Simulation summary

[r2SCAN] ScNb2Ga4 (I4/mmm): λ at the reflectance dip = 610 nm, reflectivity at the dip = 43 %
[r2SCAN] RhInGa (P-62m): λ at the reflectance dip = 410 nm, reflectivity at the dip = 42 %
[r2SCAN] VFeCoNi (Pmmm): λ at the reflectance dip = 440 nm, reflectivity at the dip = 62 %
[r2SCAN] hexagonal Zr3Rh2AuAl3 (P-62m): λ at the reflectance dip = 600 nm, reflectivity at the dip = 54 %
[r2SCAN] La2Ni4Si3P (P4mm): λ at the reflectance dip = 720 nm, reflectivity at the dip = 41 %
[r2SCAN] AgTi3S6 (R-3): λ at the reflectance dip = 410 nm, reflectivity at the dip = 24 %
[r2SCAN] tetragonal TiRhAu2 (P4/nmm): λ at the reflectance dip = 670 nm, reflectivity at the dip = 52 %
[r2SCAN] trigonal SrCaAu2Zn2 (P-3m1): λ at the reflectance dip = 580 nm, reflectivity at the dip = 57 %
[r2SCAN] Sc2Pd3Zn (P-3m1): λ at the reflectance dip = 440 nm, reflectivity at the dip = 30 %
[r2SCAN] tetragonal HoCu2Si2 (I4/mmm): λ at the reflectance dip = 510 nm, reflectivity at the dip = 44 %
[r2SCAN+rVV10] tetragonal Ba2Ag4GeBi3 (P-4m2): λ at the reflectance dip = 670 nm, reflectivity at the dip = 37 %
[r2SCAN] hexagonal La2Ni (P-62m): λ at the reflectance dip = 670 nm, reflectivity at the dip = 55 %
[r2SCAN] tetragonal Sr2Cu3ZnGe4 (P-4m2): λ at the reflectance dip = 480 nm, reflectivity at the dip = 32 %
[r2SCAN] rhombohedral Ca2Pd6P (R-3m): λ at the reflectance dip = 600 nm, reflectivity at the dip = 43 %
[r2SCAN] SmCuCd (P-62m): λ at the reflectance dip = 700 nm, reflectivity at the dip = 49 %
[r2SCAN] tetragonal Ba3Pd2O7 (I4/mmm): λ at the reflectance dip = 440 nm, reflectivity at the dip = 13 %
[r2SCAN] orthorhombic Zr2Se2S (Immm): λ at the reflectance dip = 460 nm, reflectivity at the dip = 25 %
[r2SCAN] SrRhIrSi2 (I-4m2): λ at the reflectance dip = 480 nm, reflectivity at the dip = 36 %
[r2SCAN] hexagonal Nb2Fe3Sn (P6_3/mmc): λ at the reflectance dip = 420 nm, reflectivity at the dip = 49 %